{"compound": "MnP4O12", "space_group": "Pbcn", "method": "r2SCAN+U shifted to the HSE06 gap", "long-wavelength index of refraction": 1.75, "high-frequency relative permittivity": 3.05, "n at 589 nm": 1.82, "long-wavelength birefringence": 0.122, "double refraction for 589 nm light": 0.160, "νd": 11}